Compound & Space group & Functional & Remark & Result \\
\hline
WCu3 & Pm-3m & HSE06 & another spin order may be lower & magnetic moment per formula unit 2.05 μB \\
(CH3NH3)2ZnCl4 & Cmce & HSE06+D3 & - & magnetic moment 0.00 μB per formula unit \\